{"formula": "Gd1 Mo1 O5", "sg": "P2_1/c", "xc": "DFT-r2SCAN", "cell volume [Å³]": 416.1, "number of formula units Z": 4}
{"formula": "N4 Nb3 Ta1", "sg": "C2/m", "xc": "DFT-r2SCAN", "cell volume [Å³]": 172.7, "number of formula units Z": 2}
{"formula": "Ga5 In1 N6", "sg": "Cm", "xc": "GFN1-xTB (tight binding)", "cell volume (24 atoms) [Å³]": 326.0}
{"formula": "Au3PTe2S2", "sg": "Pc", "xc": "DFT-PBEsol", "cell volume (Z = 2) [Å³]": 411.6}
{"formula": "Co3 Hf1", "sg": "P-4m2", "xc": "DFT-r2SCAN", "cell volume (12 atoms) [Å³]": 157.4}
{"formula": "As4 Cs1 Mg3 Rb1 Si1", "sg": "P2", "xc": "DFT-r2SCAN", "cell volume (Z = 1) [Å³]": 279.5}
{"formula": "Al2 Mo3 Si4", "sg": "C2", "xc": "DFT-r2SCAN", "cell volume (18 atoms) [Å³]": 249.7, "volume per atom [Å³]": 13.87}
{"formula": "In3Al2P5", "sg": "C2/m", "xc": "DFT-PBEsol", "cell volume (20 atoms) [Å³]": 371.3}
{"formula": "Na2 Ni1 S2", "sg": "Cmc2_1", "xc": "r2SCAN+rVV10", "cell volume [Å³]": 365.8, "number of atoms in the cell": 20, "volume per atom [Å³]": 18.29}
{"formula": "Bi1 Ge1 Te3 Tl1", "sg": "P-3m1", "xc": "r2SCAN+rVV10", "cell volume (Z = 2) [Å³]": 383.6}
{"formula": "sodium monoxide", "sg": "Pnma", "xc": "DFT-r2SCAN", "cell volume (Z = 8) [Å³]": 380.6, "volume per atom [Å³]": 15.86}
{"formula": "Ca1 Se2 Sn1", "sg": "R-3m", "xc": "MACE-MPA-0 (machine-learned potential)", "cell volume (hexagonal axes, 12 atoms) [Å³]": 334.6}
{"formula": "Cd3 S2 Se1", "sg": "C2/c", "xc": "DFT-r2SCAN", "cell volume (24 atoms) [Å³]": 509.8}
{"formula": "Al2 Cu1 Ni2 Pt1", "sg": "P-4m2", "xc": "MACE-MPA-0 (machine-learned potential)", "cell volume (6 atoms) [Å³]": 93.58}
{"formula": "C1 Tl1 Zr3", "sg": "Cmcm", "xc": "DFT-r2SCAN", "cell volume (20 atoms) [Å³]": 385.2}
{"formula": "Ac2 La1 Na3 Te6", "sg": "C2/m", "xc": "r2SCAN+rVV10", "cell volume (Z = 2) [Å³]": 854.4}